Computed values

RhIrGaAl (space group F-43m, cubic)
functional: r2SCAN
electrons per atom (filled shells, Rh 4d): 8.4
band centre from the Fermi level (filled shells, Rh 4d): -3.59 eV
electrons per atom (filled shells, Ir 5d): 8.2
band centre from the Fermi level (filled shells, Ir 5d): -3.81 eV
electrons per atom (filled shells, Ga 4s): 0.9
band centre from the Fermi level (filled shells, Ga 4s): -8.89 eV

Sc6P3TeS2 (space group C2/m)
functional: r2SCAN
resistivity times mean free path along worst axis: 29.1 ×10⁻¹⁶ Ω m²